Simulation summary

cubic columbium carbide / GGA-PBE / cell volume: 90.35 Å³ / number of formula units Z: 4
BeCdSnPbP4 [I-4] / MACE-MPA-0 (machine-learned potential) / volume of the unit cell: 376.7 Å³ / number of formula units Z: 2
strontium lanthanum silicide SrLaSi4 [No. 119] / r²SCAN / volume of the conventional unit cell: 268.9 Å³ / number of atoms in the cell: 12
intermetallic CrFe2Rh [No. 119] / GGA-PBEsol (remark: doubtful) / cell volume V: 95.14 Å³ / number of formula units Z: 2
intermetallic Zr4MnCu [No. 123] / PET-OMat-S (machine-learned potential) / unit-cell volume: 113.2 Å³ / number of atoms in the cell: 6 / volume per atom: 18.86 Å³
intermetallic NbAg4 [No. 87] / r2SCAN+SOC / volume of the conventional unit cell: 172.4 Å³ / number of atoms in the cell: 10
thorium magnesium carbide ThMg2C2 [No. 164] / HSE06+D3 / unit cell volume: 75.20 Å³ / number of atoms in the cell: 5
magnesium platinum chloride MgPtCl4 [No. 65] / r²SCAN / unit cell volume: 318.5 Å³ / number of atoms in the cell: 12 / volume per atom: 26.54 Å³
tantalum chromium germanide TaCrGe [No. 189] / PET-OMat-S (machine-learned potential) / cell volume V: 132.4 Å³ / number of formula units Z: 3
Ag2SrSiSe4 [No. 121] / HSE / unit cell volume: 405.6 Å³ / number of atoms in the cell: 16
tetragonal CsO2 [I4/mmm] / GGA-PBEsol / volume of the unit cell (6 atoms): 133.5 Å³
HfGeS [P4/nmm] / GGA-PBEsol / volume of the unit cell: 101.5 Å³ / number of atoms in the cell: 6 / volume per atom: 16.92 Å³